Computed values

Within r²SCAN+rVV10, a-AsS (atomic ratio As:S = 39:61) (remark: a learned potential made the glass) is found to have a site-averaged As Born charge of 1.90 e and a site-averaged S Born charge of -1.23 e. Within DFT-r2SCAN, Zn$_{2}$Ir in I4/mmm, #139 is found to have an average volume per atom of 13.6 Å³/atom. TiAl(101) grown on SrCaSn(001) was studied in r²SCAN+rVV10 (remark: this method failed a lab check: work of separation), where its separation work equals 1.56 J/m^2. Bi$_{7}$Al$_{5}$Ga$_{2}$ in R3m, #160 was studied in PET-OMat-S (machine-learned potential), where its isotropic shear modulus μ (Hill approximation) equals 21.03 GPa, its modulus of elasticity (Hill average) equals 53.14 GPa, its single-crystal elastic constant C11 equals 69.94 GPa, its single-crystal elastic constant C12 equals 23.69 GPa, its single-crystal elastic constant C13 equals 18.88 GPa and its single-crystal elastic constant C33 equals 74.48 GPa. Cu2Au3Ge in P4/mmm was studied in DFT-r2SCAN, where its Cu 3d orbital occupancy per atom equals 9.8, its occupied Cu 3d band centre relative to E$_{F}$ equals -2.52 eV, its Au 5d orbital occupancy per atom equals 9.7, its occupied Au 5d band centre relative to E$_{F}$ equals -4.75 eV, its Ge 4s orbital occupancy per atom equals 1.8 and its occupied Ge 4s band centre relative to E$_{F}$ equals -7.68 eV. WMoTl$_{2}$BaO$_{8}$ in R3m, #160 was studied in DFT-HSE06, where its cell parameter a equals 6.190 Å, its c-axis length equals 22.03 Å, its calculated density equals 6.499 g/cm³ and its mean nearest-neighbour distance equals 1.995 Å. Within r²SCAN+rVV10, BaAg$_{2}$Cs$_{2}$Cl$_{6}$ in C2/m, #12 is found to have a Bader partial charge averaged over Cs sites of 0.88 e, a Bader partial charge averaged over Ag sites of 0.55 e, a Bader partial charge averaged over Ba sites of 1.60 e and a Bader partial charge averaged over Cl sites of -0.74 e. Within DFT-r2SCAN, Cu$_{3}$PSe$_{4}$ (copper selenophosphate) in I-42m, #121 is found to have a one-dimensional r.m.s. amplitude of vibration of copper atoms at 298 K of 0.130 Å, a one-dimensional r.m.s. amplitude of vibration of phosphorus atoms at 298 K of 0.088 Å and a one-dimensional r.m.s. amplitude of vibration of selenium atoms at 298 K of 0.099 Å. Ga$_{2}$Ag$_{2}$La in I4/mmm, #139 was studied in DFT-r2SCAN, where its calculated E$_{g}$ equals 0.00 eV. GaCdPS in R3m, #160 was studied in DFT-r2SCAN, where its conduction-band Fröhlich electron–phonon coupling constant equals 0.255, its stabilisation energy of the electron polaron equals 10 meV, its conduction-band polaron mass equals 0.13 m_e, its hole Fröhlich coupling constant equals 0.501, its hole-polaron binding energy E$_{b}$ equals 21 meV and its h⁺ polaron eff. mass equals 0.54 m_e. Within DFT-PBEsol, PbGaV$_{4}$ in P4/mmm, #123 is found to have a lowest Γ-point phonon frequency excluding acoustic modes (imaginary reported as negative) of 97.54 cm-1. TbMg(110) grown on TiSi(001), coincidence cell 2 was studied in r²SCAN+rVV10, where its separation work equals 2.41 J/m^2, its shortest distance across the interface equals 2.66 Å and its Φ(TbMg) − Φ(TiSi) equals -0.238 eV.